Formula  Symmetry  Case  Method  Remark  Theoretical electronic band gap [eV]
monoclinic NiTeO₄  P2/m  -  r²SCAN+U+rVV10  -  1.52
orthorhombic SrSc₂O₄ (strontium scandate)  Ama2  +1% biaxial strain parallel to (010)  hybrid DFT (HSE06)  -  4.93
ZnTeO3  P21/c  -  DFT (r2SCAN)  -  2.92
tetragonal Y₂Ni₃PtP₄  P4̄m2  -  hybrid DFT (HSE06)  -  0.00
trigonal AlVO₄ (aluminum vanadate)  P3₁21  -  r²SCAN+D4  -  4.05
hexagonal PtCuZn₃Sn₂  P6₃/mmc  -  DFT (r2SCAN)  -  0.00
orthorhombic K₂CuMnSe₄  Fddd  -  r²SCAN+rVV10  -  0.00
rock-salt ScSe  Fm-3m  +1% biaxial strain in the (001) plane  GW (G0W0@PBEsol)  -  0.00
KNaO6At2  R3  -  PBEsol0  -  3.15
triclinic InAu₂AsS₄  P1  -  hybrid DFT (HSE06)  -  1.81
orthorhombic In₃S  Imm2  -  HSEsol  doubtful: it relaxed to a cell whose proportions differ from the given one's by over 8%  0.00
Rb4BrClF2  Imma  -  r²SCAN+rVV10  -  5.00
Li4PdPtH4  P4/mmm  -  hybrid DFT (HSE06)  -  0.00
tetragonal CrSbO₄ (chromium antimonate)  I4₁md  -  hybrid DFT (HSE06)  -  2.75
Ta4RhCo  P4/mcc  (101) surface, 5.8 Å film  hybrid DFT (HSE06)  -  0.00
trigonal ordered V₂Al₀.₅In₀.₅C  P3̄m1  (2,2) superlattice  MS2  -  0.00